r²SCAN predicts that Sc4Rh2CuGa in R-3m has a reflectance (450 nm) of 35 %, a reflectance (550 nm) of 29 %, a reflectance (633 nm) of 40 % and a reflectance (650 nm) of 43 %.
HSE06 + spin-orbit coupling gives electrons in Ag2BeSnSe4 in I-42m a highest power factor over relaxation time (with a coefficient of at least 100 microvolt per K, 300 K) of 1.5 ×10¹⁰ W/(m K² s) and a highest power factor over relaxation time (with a coefficient of at least 100 microvolt per K, 600 K) of 13 ×10¹⁰ W/(m K² s).
r²SCAN gives Ba₃Rh₇B₂ in R-3m a width of hyperbolic range of 0.00 eV and a mean interband ε2 from 800 to 2500 nm of 42.
r²SCAN gives melt-quenched amorphous Sn₀.₅In₀.₂₅Zn₀.₂₅O₁.₆₂₅ (remark: a learned potential made the glass) a static dielectric constant of 15.714.